Calculated properties

| compound | space group | functional | result |
|---|---|---|---|
| HfLi2SSe2 | Immm | r2SCAN meta-GGA | energy above hull 32 meV/atom; cohesive energy 4.49 eV/atom; density 5.44 g/cm³; formation energy with spin-orbit coupling -1.566 eV/atom |
| CaCsI4K | I4mm | r2SCAN+rVV10 | energy above hull 71 meV/atom; cohesive energy 3.13 eV/atom; density 3.56 g/cm³; formation energy with spin-orbit coupling -1.725 eV/atom |
| Gd2MgSe4 spinel | - | r2SCAN+rVV10 | energy above hull 41 meV/atom; cohesive energy 4.96 eV/atom; density 5.47 g/cm³ |
| Ca2InAlO5 | Cmc21 | r2SCAN meta-GGA | energy above hull 56 meV/atom; cohesive energy 5.54 eV/atom; density 4.61 g/cm³ |
| BaF8K2U | I-4m2 | r2SCAN+U | energy above hull 11 meV/atom; density 4.73 g/cm³ |
| NaAu(CN3S2)2·3H2O | P-1 | r2SCAN+rVV10 | energy above hull 243 meV/atom; cohesive energy 3.98 eV/atom; density 2.82 g/cm³; formation energy with spin-orbit coupling -0.326 eV/atom |
| PbGa2PaBr8 | P2/m | r2SCAN+rVV10 | energy above hull 85 meV/atom; cohesive energy 3.42 eV/atom; density 4.75 g/cm³; formation energy with spin-orbit coupling -1.066 eV/atom |
| NpO4P | P21/c | r2SCAN+U | energy above hull 0.0 meV/atom; density 7.31 g/cm³ |
| AgMoO6Sb | P-31c | r2SCAN meta-GGA | energy above hull 115 meV/atom; cohesive energy 4.56 eV/atom; density 5.87 g/cm³; formation energy with spin-orbit coupling -1.438 eV/atom |
| At2Br5Ca2Cs3 | I4/mmm | r2SCAN+rVV10 | energy above hull 0.0 meV/atom; density 4.40 g/cm³; formation energy with spin-orbit coupling -2.030 eV/atom |
| Al2LiNaTe4 | I-42m | r2SCAN+rVV10 | energy above hull 59 meV/atom; cohesive energy 3.29 eV/atom; density 3.91 g/cm³; formation energy with spin-orbit coupling -0.752 eV/atom |
| Cl9Cs3Eu2 | P-3m1 | r2SCAN+rVV10 | energy above hull 32 meV/atom; cohesive energy 3.73 eV/atom; density 3.73 g/cm³ |
| AgF12Rb2Sc3 | R-3m | r2SCAN meta-GGA | energy above hull 48 meV/atom; cohesive energy 5.14 eV/atom; density 3.43 g/cm³ |
| CeO5RbV | C2/c | r2SCAN meta-GGA | energy above hull 55 meV/atom; cohesive energy 5.88 eV/atom; density 4.27 g/cm³ |
| Ba2ClF7Ni2 | P21/m | r2SCAN+U | energy above hull 0.0 meV/atom; density 5.00 g/cm³ |
| Sr4GaNbO8 | P21/c | r2SCAN meta-GGA | energy above hull 0.0 meV/atom; cohesive energy 5.79 eV/atom; density 5.13 g/cm³ |
| Ag5F12Sc2 | C2/m | r2SCAN meta-GGA | energy above hull 58 meV/atom; cohesive energy 4.18 eV/atom; density 5.50 g/cm³ |
| CaCeCl6Li | P-31c | r2SCAN+U | energy above hull 44 meV/atom; density 2.77 g/cm³ |
| Ni3Se8Ta2 | Pbam | r2SCAN meta-GGA | energy above hull 0.0 meV/atom; cohesive energy 4.54 eV/atom; density 6.92 g/cm³; formation energy with spin-orbit coupling -0.689 eV/atom |
| Br6In2KPu | R3 | r2SCAN+rVV10 | energy above hull 62 meV/atom; cohesive energy 3.31 eV/atom; density 4.49 g/cm³; formation energy with spin-orbit coupling -1.411 eV/atom |
| Cl2Mn2O | Fddd | r2SCAN+U | energy above hull 59 meV/atom; density 3.57 g/cm³ |
| CsO8PdRu2 | C2/m | r2SCAN meta-GGA | energy above hull 87 meV/atom; cohesive energy 4.30 eV/atom; density 4.67 g/cm³ |
| Ba5O11Sb2 | C2/c | r2SCAN meta-GGA | energy above hull 0.0 meV/atom; cohesive energy 5.02 eV/atom; density 6.26 g/cm³; formation energy with spin-orbit coupling -2.435 eV/atom |
| F9KS2 | P-1 | r2SCAN+rVV10 | energy above hull 41 meV/atom; cohesive energy 3.24 eV/atom; density 2.69 g/cm³ |
| Br6LaLiTl2 | P21/c | r2SCAN+rVV10 | energy above hull 53 meV/atom; cohesive energy 3.56 eV/atom; density 5.37 g/cm³; formation energy with spin-orbit coupling -1.581 eV/atom |
| GdLiS2 | I41/amd | r2SCAN meta-GGA | energy above hull 0.0 meV/atom; cohesive energy 4.95 eV/atom; density 4.47 g/cm³ |
| LiNpCl6 | R-3 | r2SCAN+rVV10 | energy above hull 19 meV/atom; cohesive energy 3.72 eV/atom; density 3.77 g/cm³; formation energy with spin-orbit coupling -1.905 eV/atom |
| Br5LiNpTl | C2/c | r2SCAN+rVV10 | energy above hull 81 meV/atom; cohesive energy 3.62 eV/atom; density 5.19 g/cm³; formation energy with spin-orbit coupling -1.528 eV/atom |
| Ga2O12Se4Sr | P-1 | r2SCAN meta-GGA | energy above hull 0.0 meV/atom; cohesive energy 4.20 eV/atom; density 4.66 g/cm³ |
| LiIn(IO3)4 | P-1 | r2SCAN+rVV10 | energy above hull 0.0 meV/atom; cohesive energy 3.23 eV/atom; density 5.14 g/cm³; formation energy with spin-orbit coupling -0.758 eV/atom |
| BaBr6InRb | P-31c | r2SCAN+rVV10 | energy above hull 79 meV/atom; cohesive energy 3.31 eV/atom; density 3.88 g/cm³ |
| C11H16N2O6Zn | P1 | r2SCAN+rVV10 | energy above hull 128 meV/atom; cohesive energy 4.68 eV/atom; density 1.81 g/cm³ |